DFT results

Crystal	Symmetry	Method	Remark	Result
pseudobrookite MgO5Ti2	-	r²SCAN	-	unit cell volume 363.2 Å³; number of formula units Z 4
CaCl3Cs	P4/mbm, no. 127	r²SCAN	-	unit cell volume 316.6 Å³; number of formula units Z 2
CdCo2O3	P3m1	AM05+U	not the ground state	unit cell volume (Z = 1) 78.87 Å³; volume per atom 13.14 Å³
AlNaTe4Zn2	I-42m, no. 121	PET-OMat-S (machine-learned potential)	-	unit cell volume 516.1 Å³; number of formula units Z 2; volume per atom 32.26 Å³